Computed values

GaS (gallium(II) sulfide) [P-6m2] was studied in r2SCAN+rVV10 with HSE06 band edges, where its p-type pinning energy E_pin(p) − E_VBM equals -0.10 eV and its E_C − E_F at the n-type dopability limit equals -0.28 eV.

the YN(100) (Fm-3m)/Bi2Se3(0001) (R-3m) interface was studied in r2SCAN+rVV10, where its ideal work of separation equals 0.58 J m-2, its closest atomic contact across the interface equals 3.06 Å and its interface dipole barrier equals -0.98 eV.

Sr3Cu2Ge4 [C2/m] was studied in r2SCAN meta-GGA, where its abs. cross section per particle volume (small sphere in water, 400–700 nm) equals 15 μm²/μm³ and its abs. cross section per particle volume (small sphere in water, 700–1350 nm) equals 7.5 μm²/μm³.

SrNi12B6 [R-3m] was studied in r2SCAN meta-GGA, where its mean imaginary part of the interband dielectric function from 800 to 2500 nm equals 42.

PtAsP [P213] was studied in HSE06 hybrid DFT, where its theoretical lowest direct bandgap equals 1.79 eV, its theoretical band-gap energy (incl. SOC) equals 1.11 eV and its theoretical lowest direct bandgap including spin-orbit interaction equals 1.79 eV.

Ta5Al [Cmmm] was studied in r2SCAN meta-GGA, where its K_0 equals 189 GPa.

the (1 1 1) L12 MnNi3 surface [Pm-3m] (MnNi3 termination above MnNi3) was studied in r2SCAN meta-GGA, where its WF equals 4.7 eV.

Within r2SCAN shifted to the HSE06 gap, GaVMo3S8 [R3m] is found to have a static refractive index n(0) of 3.81, an ε_∞ of 14.5, a refractive index at a wavelength of 589 nm of 3.56, a Δn(λ → ∞) of 0.387, a Δn(589 nm) of 0.126 and an optical absorption edge at 1 μm⁻¹ (direct transitions only) of 0.67 eV.

Within r2SCAN shifted to the HSE06 gap, Sn2GeSi [I-42d] is found to have a theoretical optical absorption onset relative to E_g of 0.12 eV, an optical absorption edge at 10 μm⁻¹ (direct transitions only) of 1.74 eV, a 589 nm absorption coefficient due to k-conserving transitions of 44 per μm and a maximum theoretical PV efficiency for a 0.5-micrometer-thick absorber (direct absorption only) of 16.7 %.

a-Hf0.82Sc0.12Si0.06O1.181N0.506 was studied in r2SCAN+rVV10 (remark: a learned potential made the glass), where its mean Born charge of Hf equals 4.87 e, its mean Born charge of N equals -3.17 e, its mean Born charge of O equals -2.60 e, its mean Born charge of Sc equals 3.89 e and its mean Born charge of Si equals 3.46 e.

the (2 1 0) Rh9As8 surface [Fm-3m] was studied in r2SCAN+rVV10, where its surface energy per unit area equals 1.2 J m-2.

Within r2SCAN meta-GGA, SrPd2SiAs [I4mm] is found to have an imaginary part of the interband dielectric function at 0.5 eV of 37, an imaginary part of the interband dielectric function at 0.75 eV of 19, an imaginary part of the interband dielectric function at 1 eV of 20, an imaginary part of the interband dielectric function at 1.25 eV of 16, an imaginary part of the interband dielectric function at 1.5 eV of 14 and an imaginary part of the interband dielectric function at 2 eV of 11.

MgGa2O4 [R3m] was studied in r2SCAN meta-GGA, where its highest longitudinal piezoelectric constant e equals 0.35 C/m2, its highest longitudinal piezoelectric charge constant d equals 1.5 pC/N, its largest piezoelectric shear constant d equals 2.8 pC/N, its magnitude of d_h equals 0.5 pC/N, its max. longitudinal piezo voltage constant g equals 16.2 mV m/N and its maximum piezoelectric coupling k² for the thickness mode equals 0.4 %.

CuGeS3 [P21/m] (T/K = 600) was studied in r2SCAN+rVV10, where its third-order force as a percentage of the second-order force for classical thermal displacements equals 27, its % of heat-carrying phonon scattering from 4ph processes equals 19 and its coherence contribution to lattice thermal conductivity in percent equals 6.

Within r2SCAN meta-GGA, ZrAsS [Immm] is found to have an EFG tensor eigenvalue V_zz for Zr of 2.84 ×10²¹ V/m², a η_Q(Zr) of 0.74, a Zr NQCC (absolute value) of 12.1 MHz, a highest nuclear quadrupole resonance frequency of zirconium of 3.34 MHz, an EFG tensor eigenvalue V_zz for As of 19.6 ×10²¹ V/m² and a η_Q(As) of 0.41.

Within r2SCAN+U, Fr2MoOF5 [I4mm] is found to have a per-atom electron population of the occupied Mo(4d) states of 3.3, a Mo 4d-band center vs. VBM (occupied states) of -4.55 eV, a per-atom electron population of the occupied O(2p) states of 4.6, an O 2p-band center vs. VBM (occupied states) of -3.21 eV, a per-atom electron population of the occupied F(2p) states of 5.6 and a F 2p-band center vs. VBM (occupied states) of -3.76 eV.